{"compound": "Mg2 Pd8 Sb1", "space_group": "No. 12", "method": "r²SCAN", "nearest neighbours (Mg–Pd) [Å]": 2.67, "nearest neighbours (Pd–Sb) [Å]": 2.67, "nearest neighbours (Pd–Pd) [Å]": 2.72}
{"compound": "Ni1 Ta5", "space_group": "No. 12", "method": "r²SCAN", "nearest neighbours (Ta–Ni) [Å]": 2.76, "nearest neighbours (Ta–Ta) [Å]": 2.78}
{"compound": "Bi1 Na1 O6 Si2", "space_group": "No. 15", "method": "r²SCAN", "nearest neighbours (Si–O) [Å]": 1.60, "nearest neighbours (Bi–O) [Å]": 2.15, "nearest neighbours (Na–O) [Å]": 2.28}
{"compound": "Y3Pt2Sn3", "space_group": "Cmcm", "method": "r²SCAN", "nearest neighbours (Pt–Sn) [Å]": 2.66, "nearest neighbours (Y–Pt) [Å]": 3.03}
{"compound": "holmium polonide", "space_group": "No. 225", "method": "r2SCAN+rVV10", "nearest neighbours (Ho–Po) [Å]": 3.12}
{"compound": "Al1 Co1 Rh1 Y2", "space_group": "No. 44", "method": "r²SCAN", "nearest neighbours (Co–Al) [Å]": 2.44, "nearest neighbours (Rh–Al) [Å]": 2.54, "nearest neighbours (Y–Co) [Å]": 2.93}
{"compound": "Li3Ga2", "space_group": "R-3m", "method": "r²SCAN", "nearest neighbours (Li–Ga) [Å]": 2.65, "nearest neighbours (Li–Li) [Å]": 2.65}
{"compound": "Br2 Cd1 Cl2 Tl2", "space_group": "No. 40", "method": "r2SCAN+rVV10", "nearest neighbours (Cd–Cl) [Å]": 2.48, "nearest neighbours (Cd–Br) [Å]": 2.60, "nearest neighbours (Tl–Cl) [Å]": 3.10}
{"compound": "Au2 Ho1", "space_group": "No. 139", "method": "r²SCAN", "nearest neighbours (Au–Au) [Å]": 2.95, "nearest neighbours (Ho–Au) [Å]": 3.00}
{"compound": "K1 Mg1 O9 P3", "space_group": "No. 146", "method": "r²SCAN", "nearest neighbours (P–O) [Å]": 1.48, "nearest neighbours (Mg–O) [Å]": 2.06, "nearest neighbours (K–O) [Å]": 2.80}
{"compound": "ordered Ba0.5Sr0.5Fe2O4", "space_group": "No. 36", "method": "r2SCAN+U", "nearest neighbours (Fe–O) [Å]": 1.84, "nearest neighbours (Sr–O) [Å]": 2.55, "nearest neighbours (Ba–O) [Å]": 2.67}
{"compound": "Cu1 Pd4 Ti5", "space_group": "No. 47", "method": "r²SCAN", "nearest neighbours (Ti–Ti) [Å]": 2.62, "nearest neighbours (Ti–Cu) [Å]": 2.72, "nearest neighbours (Pd–Cu) [Å]": 2.73, "nearest neighbours (Ti–Pd) [Å]": 2.77}
{"compound": "Am1 Ca1 O6 Sr2", "space_group": "No. 14", "method": "r²SCAN", "nearest neighbours (Am–O) [Å]": 2.05, "nearest neighbours (Ca–O) [Å]": 2.31, "nearest neighbours (Sr–O) [Å]": 2.49}
{"compound": "Zr2NbRu5B2", "space_group": "P4/mbm", "method": "r²SCAN", "nearest neighbours (Ru–B) [Å]": 2.22, "nearest neighbours (Nb–Ru) [Å]": 2.66, "nearest neighbours (Zr–B) [Å]": 2.72}
{"compound": "Cs3 Dy2 S6 Y1", "space_group": "No. 12", "method": "r2SCAN+rVV10", "nearest neighbours (Dy–S) [Å]": 2.76, "nearest neighbours (Y–S) [Å]": 2.77, "nearest neighbours (Cs–S) [Å]": 3.45}
{"compound": "Al1 Cr1 V4", "space_group": "No. 12", "method": "r²SCAN", "nearest neighbours (V–V) [Å]": 2.53, "nearest neighbours (V–Cr) [Å]": 2.55, "nearest neighbours (Cr–Al) [Å]": 2.62}